CrNbO4 (I-4m2) / r2SCAN+U / Bader partial charge averaged over Cr sites: 1.91 e / Bader partial charge averaged over Nb sites: 2.90 e / Bader partial charge averaged over O sites: -1.20 e
Sr2PdPt4Si3 (#115) / DFT (r2SCAN) / Bader partial charge averaged over Sr sites: 1.43 e / Bader partial charge averaged over Pd sites: -0.25 e / Bader partial charge averaged over Pt sites: -1.28 e / Bader partial charge averaged over Si sites: 0.84 e
Hf15SiO32 (P1) / DFT (r2SCAN) / Bader partial charge averaged over Hf sites: 2.73 e / Bader partial charge averaged over Si sites: 3.27 e / Bader partial charge averaged over O sites: -1.38 e
LiCo2Cl6 (C2/c) / r2SCAN+U+rVV10 / Bader partial charge averaged over Li sites: 0.91 e / Bader partial charge averaged over Co sites: 1.29 e / Bader partial charge averaged over Cl sites: -0.58 e
NbVGe4 (#12) / DFT (r2SCAN) / Bader partial charge averaged over Nb sites: 0.95 e / Bader partial charge averaged over V sites: 0.94 e / Bader partial charge averaged over Ge sites: -0.47 e
AgZnGa2 (#15) / DFT (r2SCAN) / Bader partial charge averaged over Ag sites: -0.23 e / Bader partial charge averaged over Zn sites: 0.11 e / Bader partial charge averaged over Ga sites: 0.06 e
K2LiPuBr6 (#14) / r2SCAN+U / Bader partial charge averaged over K sites: 0.86 e / Bader partial charge averaged over Li sites: 0.92 e / Bader partial charge averaged over Pu sites: 1.94 e / Bader partial charge averaged over Br sites: -0.76 e
MgIrSi2 (Cmcm) / DFT (r2SCAN) / Bader partial charge averaged over Mg sites: 1.63 e / Bader partial charge averaged over Ir sites: -2.41 e / Bader partial charge averaged over Si sites: 0.39 e